Ta2NbC3 (C2/m)
functional: PBEsol
conventional cell volume (24 atoms): 263.2 Å³

Y$_{2}$CoGa$_{8}$ (P4/mmm)
functional: r²SCAN
unit cell volume (11 atoms): 194.8 Å³
volume per atom: 17.71 Å³

BaMn$_{2}$Ru$_{4}$O$_{11}$ (C2/c)
functional: r²SCAN
unit cell volume: 810.7 Å³
number of formula units Z: 4

HfZrTi$_{6}$N$_{8}$ (Fmmm)
functional: PET-OMAD-S (machine-learned potential)
unit-cell volume: 635.8 Å³
number of formula units Z: 4

W$_{5}$Si (P4/mmm)
functional: r²SCAN
cell volume: 91.74 Å³
number of atoms in the cell: 6

Ba3Tc3As2O12 (P31m)
functional: r²SCAN
volume of the conventional unit cell (Z = 1): 289.0 Å³

Fe$_{4}$Ni (R$\bar{3}$m)
functional: r²SCAN
unit cell volume (hexagonal axes): 176.8 Å³
number of atoms in the cell: 15

Zn$_{2}$P$_{2}$S$_{6}$ (C2/m)
functional: HSEsol
unit cell volume (Z = 2): 404.6 Å³